At the r2SCAN level, tetragonal SrCa₃Zn₂ in No. 99 shows an ε2 at 0.5 eV excluding the intraband (Drude) term of 60, an ε2 at 0.75 eV excluding the intraband (Drude) term of 30, an ε2 at 1 eV excluding the intraband (Drude) term of 18, an ε2 at 1.25 eV excluding the intraband (Drude) term of 16, an ε2 at 1.5 eV excluding the intraband (Drude) term of 16 and an ε2 at 2 eV excluding the intraband (Drude) term of 5.9. According to r2SCAN+U, orthorhombic Cu₄VO₄ in No. 50 has a computed smallest valence-to-conduction band separation at the same k-point of 0.78 eV. At the r2SCAN level, Mn4AuZnN2 in Amm2 shows a stiffness coefficient c44 of 76.1 GPa, a stiffness coefficient c55 of 72.2 GPa and a stiffness coefficient c66 of 63.3 GPa. At the HSE06 level, Hf7NbC2N2 in Pmm2 shows a computed VBM–CBM gap of 0.00 eV. At the r2SCAN with HSE06's shift level, amorphous aluminum silicon hafnium oxynitride (Si/(Al+Si+Hf) = 0.35, Hf/(Al+Si+Hf) = 0.23, N/(N+O) = 0.23) (remark: a learned potential made the glass) shows a computed Tauc gap of 4.62 eV and a refractive index at 633 nm of 1.827. According to r2SCAN, orthorhombic KCaZnF₆ in No. 74 has a b-axis hole mass mh,b of 1.4 m_e, a hole effective mass along [001] of 7.4 m_e and an a-axis hole mass mh,a of 11 m_e. At the r2SCAN+rVV10 level, Cs3CuCl4 in Pmn21 shows an E_f of -1.82 eV/atom. At the r2SCAN+rVV10 level, 1L-WSe₂ in contact with In(001) shows a Wad (unrelaxed) of 0.375 J m⁻², an interlayer distance of 3.363 angstrom, a contact work function of 4.050 eV and a VL shift on addition of the two-dimensional layer of 0.113 eV. According to r2SCAN+U, trigonal EuFeTeO₆ in No. 163 (temp. 600 K) has a median mean free path of heat carriers of 9.8 nm, a median phonon group velocity (heat-carrying modes) of 2.8 km s⁻¹ and a median τph (heat carriers) of 3.4 ps. According to r2SCAN, orthorhombic Fe₅Ni₃ in No. 69 has a V/N of 11.4 Å³/atom. At the r2SCAN+rVV10 shifted to the HSE06 gap level, CdBeTe2 in I-42d shows a n∞ of 2.68, a high-frequency dielectric constant of 7.20, a refractive index at 589 nm of 2.92, a birefringence Δn at long wavelengths of 0.082, a birefringence Δn at 589 nm of 0.105 and a photon energy hν at the 1 per micron onset of direct absorption of 2.81 eV. At the LDA level, the cubic K₂NaCrF₆ (110) surface in No. 225 (8.8 Å thick) shows a maximum site-projected spin moment of 2.688 μ_B.